HfTiN in Cmmm / MS0 / volume of the conventional unit cell (Z = 4): 164.7 Å³ / volume per atom: 13.73 Å³
MgPt₂Al in P4/mmm, #123 / LAK / volume of the conventional unit cell: 60.83 Å³ / number of atoms in the cell: 4
Ag₁₁AlTcO₄(PO₄)₃ in P1, #1 / r2SCAN meta-GGA / volume of the conventional unit cell (Z = 1): 445.4 Å³
lutetium bromide (LuBr₃) in R-3, #148 / HSE06+D3 / volume of the conventional unit cell (hexagonal axes, 24 atoms): 762.0 Å³ / volume per atom: 31.75 Å³
bromine (Br) in Cmce, #64 / r²SCAN+D3(BJ) / volume of the conventional unit cell: 249.9 Å³ / number of atoms in the cell: 8 / volume per atom: 31.23 Å³
monoclinic barium bismuthate in C2/m, #12 / DFT (PBEsol) / volume of the conventional unit cell: 330.1 Å³ / number of atoms in the cell: 20
cubic aluminum phosphide / DFT (PBEsol) / volume of the conventional unit cell (Z = 4): 163.8 Å³
ScTiW₄ in F-43m, #216 / BEEF-vdW / volume of the conventional unit cell (24 atoms): 432.5 Å³
Au₂ZnGeS₄ in I-42m, #121 / DFT (PBEsol) / volume of the conventional unit cell: 331.7 Å³ / number of atoms in the cell: 16
ordered In₀.₂₅Ga₀.₇₅N in Pm-3m, #221 / DFT (PBEsol) / volume of the conventional unit cell (8 atoms): 82.50 Å³
Ni₂TaSi in Imm2, #44 / r2SCAN meta-GGA / volume of the conventional unit cell: 1605 Å³ / number of formula units Z: 32
WGeSi in Ibam, #72 / r2SCAN meta-GGA / volume of the conventional unit cell: 341.9 Å³ / number of formula units Z: 8
Mn6FeCo3Ge6 in P312 / MACE-MPA-0 (machine-learned potential) / volume of the conventional unit cell (Z = 1): 207.0 Å³
WMo₂GeSi₅ in Cm, #8 / MACE-MPA-0 (machine-learned potential) / volume of the conventional unit cell: 248.7 Å³ / number of atoms in the cell: 18 / volume per atom: 13.82 Å³
In₄P₃As in R3m, #160 / GFN1-xTB (tight binding) / volume of the conventional unit cell (hexagonal axes): 646.2 Å³ / number of formula units Z: 3
La₂CuAuZn₄Ge₂ in Amm2, #38 / HSE06 hybrid DFT / volume of the conventional unit cell: 395.9 Å³ / number of atoms in the cell: 20